First-principles data

Within PET-OMat-S+D3(BJ) (machine-learned potential), ZrSSe in P3m1 is found to have a conventional cell volume (Z = 1) of 69.50 Å³.